Ti4CP2 [Pbam] by r2SCAN meta-GGA -> colour parameter L* 70, redness (a*) 0.00, CIELAB b* 2, CIELAB chroma C* 2
AuSn2 [I4/mcm] by r2SCAN meta-GGA -> colour parameter L* 90, redness (a*) 0.00, CIELAB b* -1, CIELAB chroma C* 1